First-principles data

[HSE06] cubic Ti3Te [Pm-3n, #223], +2% uniaxial strain along [001]: mean atomic volume = 17.2 Å³ per atom
[PBEsol] monoclinic Cu2Lu2S2TeSe [Cm, #8]: mean atomic volume = 21.4 Å³ per atom
[PBEsol] rhombohedral SnPbSSe [R3m, #160], +0.8% uniaxial strain along [1-100]: mean atomic volume = 26.1 Å³ per atom
[r2SCAN] orthorhombic Al2GaCuLa [Imm2, #44]: mean atomic volume = 19.4 Å³ per atom
[r2SCAN] hexagonal Ag4AcBa [P6/mmm, #191]: mean atomic volume = 28.6 Å³ per atom
[r2SCAN] HgCd4SeTe4 [R3m], +1.5% biaxial strain in the (0001) plane: mean atomic volume = 34.6 Å³ per atom
[r²SCAN+rVV10] monoclinic C21H14NOP [P21, #4]: mean atomic volume = 10.3 Å³ per atom
[r2SCAN] NbMo7 [Im-3m]: mean atomic volume = 15.9 Å³ per atom